Calculated properties

Formula, Symmetry, Theory, Mean longitudinal polar phonon [meV]
monoclinic GaAl7N8, Cm, r2SCAN, 110
HfZr2S6, C2/m, r2SCAN+rVV10 and r2SCAN, 38
3R-MoSeS, R3m, r2SCAN+rVV10 and r2SCAN, 35
tetragonal CuInSiS4, I-4, r2SCAN, 33
Cu3NbSe3S, R3m, r2SCAN, 37
hexagonal GaAlTe2, P-6m2, r2SCAN+rVV10 and r2SCAN, 29
monoclinic LaBiSe3, P21/m, r2SCAN+rVV10 and r2SCAN, 21
SrYAgSeS2, Cmcm, r2SCAN, 26
Mg2ZnSe2S, Cmc21, r2SCAN, 41
tetragonal Ga4Sb3As, I-42m, r2SCAN+rVV10 and r2SCAN, 30
BiCuO2, P21/m, r2SCAN+rVV10 and r2SCAN, 37
Cd4BeTe5, I-4, r2SCAN+rVV10 and r2SCAN, 22
rhombohedral Bi2Te3 (bismuth telluride), R3m, r2SCAN+rVV10 and r2SCAN, 15
hexagonal WMoTe2Se2, P-6m2, r2SCAN+rVV10 and r2SCAN, 31
Al2Sn2S5, Pna21, r2SCAN, 26
monoclinic BaB2Se4, Cc, r2SCAN+rVV10 and r2SCAN, 16